DFT results

compound & space group & theory & ΔEf [eV per atom] & lab value \\
\hline
orthorhombic CsF5RbSb & No. 63 & r2SCAN & -2.8 & - \\
VO & C2/m & r2SCAN+U & -2.0 & VO (NaCl type, Fm-3m): formation enthalpy = -431 kJ/mol \\
orthorhombic Ag3KZn2 & No. 63 & r2SCAN & -0.1 & - \\
EuAgSeF & P4/nmm & r2SCAN & -2.2 & - \\